Computed values

We ran r2SCAN on monoclinic calcium metaniobate (CaNb$_{2}$O$_{6}$) (space group C2/m) and found that its G is 51.8 GPa, its elastic modulus is 133 GPa, its Poisson's ratio σ is 0.28, its ρ is 4.31 g/cc, its bulk modulus of elasticity is 98.8 GPa and its elastic anisotropy (universal index) is 0.91. As measured, CaNb2O6 (Pbcn) has a density of 4.72 g/cm³.
When interstitial O in amorphous Ga2O3 (mean over sites) is calculated with HSE06 (remark: this method failed its lab check; a learned potential made the glass), the Anderson effective correlation energy U for the 0 charge state is 1.10 eV and the Anderson effective correlation energy U for the -1 charge state is -0.69 eV.
When cubic Tl$_{2}$NiVF$_{6}$ (space group Fm$\bar{3}$m) is calculated with r2SCAN+U, the spacing between the uppermost valence band and the next one of like spin is 0.00 eV and the energy spacing ΔE between the α- and β-spin valence-band tops is 2.59 eV.
When tetragonal Pd$_{12}$Pt$_{3}$Al (space group P4/mmm) is calculated with r2SCAN, the avg. Bader vol. (Pd) is 15.0 Å^3, the avg. Bader vol. (Pt) is 17.0 Å^3 and the avg. Bader vol. (Al) is 6.8 Å^3.
We ran HSE06 + SOC on the junction between GaSb$_{0.5625}$As$_{0.4375}$ and AlSb$_{0.3125}$As$_{0.6875}$, coherently strained to (001)-oriented InP and found that its E$_{c}$(AlSb0.3125As0.6875) - E$_{c}$(GaSb0.5625As0.4375) is 0.235 eV, its E$_{v}$(GaSb0.5625As0.4375) - E$_{v}$(AlSb0.3125As0.6875) is 0.595 eV, its calculated bandgap of GaSb0.5625As0.4375 is 0.693 eV and its calculated bandgap of AlSb0.3125As0.6875 is 1.523 eV.
We ran r2SCAN on orthorhombic MoRhPt$_{2}$ (space group Pmm2) and found that its reflectance (λ = 450 nm) is 72 %, its reflectance (λ = 550 nm) is 71 %, its reflectance (λ = 633 nm) is 68 % and its reflectance (λ = 650 nm) is 68 %.
When cubic Ba$_{2}$RuIrGa$_{6}$ (space group Fm$\bar{3}$m) is calculated with r2SCAN, the single-crystal elastic constant C11 is 208 GPa, the single-crystal elastic constant C12 is 22.1 GPa and the single-crystal elastic constant C44 is 29.4 GPa.
When AmGd3O14Zr4 (space group R-3m, #166) is calculated with r2SCAN, the distance to the convex hull is 15 meV atom⁻¹, the E$_{coh}$ per atom is 7.19 eV atom⁻¹, the ρ is 7.28 g/cc and the formation energy with SOC is -3.700 eV atom⁻¹.
We ran r2SCAN+rVV10 on Y4Bi2Sb (space group I-42d) and found that its magnetic moment per atom is 0.40 μB/atom.
We ran r2SCAN on a B substitutional on Si ($\mathrm{B_{Si}}$) in amorphous Zr–Si–O (16.7 at.% Zr, 16.7 at.% Si and 66.7 at.% O) (mean over sites) (remark: the same calculation in HSE06 failed its lab check; a learned potential made the glass) and found that its transition level ε(0/1−) measured from the VBM is 0.40 eV.
We ran r2SCAN on rhombohedral ordered ScMg$_{0.5}$Zn$_{0.5}$Au$_{2}$ (space group R$\bar{3}$m) and found that its density of electronic states at ε$_{F}$ is 0.46 per eV per atom.
We ran r2SCAN on monoclinic ordered In$_{0.75}$Ga$_{0.25}$Te$_{0.25}$S$_{0.75}$ (space group Pm) (+1.5% biaxial strain in the (001) plane) and found that its lowest Γ-point phonon frequency excluding acoustic modes (imaginary reported as negative) is 42.37 cm⁻¹, its average electronic part of the relative permittivity is 8.899 and its mean long-wavelength refractive index is 2.983.